First-principles data

NbVAu (space group P-1) | r2SCAN | shear modulus: 48.5 GPa | Young's modulus: 132 GPa | Poisson ratio: 0.36 | density: 11.5 g/cm³ | hydrostatic bulk modulus: 152 GPa | universal anisotropy index: 1.4
LiMg4Ru2H13 (space group P63/mmc) | HSE06 | electronic permittivity: 4.20 | refractive index: 2.05 | birefringence: 0.109 | reflectance below the gap: 0.118 | electronic polarisability: 21.3 Å³ per formula unit
Ti2Ni4GaAl (space group P4/mmm) | r2SCAN | reflectance (450 nm): 45 % | reflectance (550 nm): 52 % | reflectance (633 nm): 46 % | reflectance (650 nm): 46 %
SrCeCuSe2S (space group Cmcm) | HSE06 | calculated least direct gap: 2.31 eV
HfTiCoSi2 (space group I-4m2) | PBEsol (remark: without LO-TO splitting) | highest zone-center phonon frequency: 550 cm-1
Y2Mn12P7 (space group P-6) | r2SCAN | log moment slope with log volume: 1.26 | hydrostatic bulk modulus: 88.3 GPa
Li2ZnSnTe4 (space group I-42m) | PBEsol | bulk modulus: 29 GPa
C15H15Cl5Cu5N3S3 (space group Cm), (010) surface, ending in H over H, CN, C2H2 and Cl | r2SCAN+rVV10 | outer atoms move out from slab middle (H): -0.18 Å
C12H20CuN12Na2O18 (space group P-1) | r2SCAN+rVV10 | other spins edge below the valence band top: 0.83 eV | other spins edge above the conduction band bottom: 1.92 eV
LaMoO4F (space group C2/m) | r2SCAN | distance to the next valence band: 0.11 eV
Ca3NiIn3Ge2 (space group P-62m) | r2SCAN (remark: metallic, and in good metals electrons carry most of the heat) | bulk over shear modulus: 1.41 | longitudinal sound speed: 4.64 km/s | transverse sound speed: 2.80 km/s | mean sound speed: 3.10 km/s | Debye temperature: 327 K | minimum lattice thermal conductivity: 0.72 W/(m K)
CuAuGa (space group Ama2) | r2SCAN | electrons per atom (filled shells, Ga 4p): 2.5 | band centre from the Fermi level (filled shells, Ga 4p): -4.36 eV
SrMg3SnN4 (space group Cm) | HSE06 | calculated least direct gap: 2.05 eV
C11H16ClNO2 (space group P-1) | r2SCAN+rVV10 | electron mass (at 10° from b): 20 m_e | electron mass (at 14° from [1−11]): 43 m_e
SrMoFeP2 (space group I-4m2), up-up-down magnetic order | HISS (remark: doubtful) | energy relative to the parallel start: 15.05 meV per Fe atom
Pt2RhSn (space group P4/mmm) | r2SCAN | phonon energy below which half of the resistivity at 77 K lies: 11 meV
CeScO3Cl (space group C2/m) | r2SCAN shifted to the HSE06 gap | refractive index at 589 nm (at 15° from a): 2.09 | refractive index at 589 nm (at 34° from c): 2.17 | refractive index at 589 nm (along b): 2.21
NiGa2S4 (space group C2) | r2SCAN | log moment slope with log volume: 0.17 | hydrostatic bulk modulus: 51.3 GPa
amorphous Ge26As17Sb13Se44 | r2SCAN+rVV10 (remark: a learned potential made the glass; this method failed its lab check; its conductivities tend to be low) | Allen-Feldman thermal conductivity at 300 K: 0.163 W/(m K) | thermal diffusivity at 300 K: 0.118 mm²/s
Ba2ZnTeO6 (space group Fm-3m) | HSEsol | calculated least direct gap: 2.93 eV | density: 7.15 g/cm³ | energy above competing phases: -51 meV/atom
ordered BiAs0.5P0.5 (space group R3m) | r2SCAN+rVV10 | resistivity times mean free path along worst axis: 131 ×10⁻¹⁶ Ω m²
Er2Si2O7 (space group C2/m) | r2SCAN | highest phonon frequency: 1158 cm-1 | highest longitudinal phonon frequency at gamma: 1158 cm-1 | mean phonon frequency: 448 cm-1 | Debye temperature of the mean phonon frequency: 860 K | widest phonon gap: 161 cm-1 | zero point energy: 83.4 meV/atom
Al2TiO5 (space group Cmc21) | r2SCAN | elastic constant (C44): 85.7 GPa | elastic constant (C55): 138 GPa | elastic constant (C66): 77.6 GPa
SrGaS3 (space group P-1), calculated at 600 K | r2SCAN | frequency below which heat is carried (50%): 36 cm-1 | frequency below which heat is carried (90%): 109 cm-1